First-principles data

When LaErO3 [Pnma] is calculated with DFT-r2SCAN, the electron Frohlich coupling is 5.41, the electron polaron binding is 341 meV and the mean longitudinal polar phonon is 58 meV.
When NaNb3O8 [Ibam] is calculated with DFT-r2SCAN, the electron Frohlich coupling is 2.97, the electron polaron binding is 217 meV, the electron polaron mass is 3.6 m_e and the mean longitudinal polar phonon is 70 meV.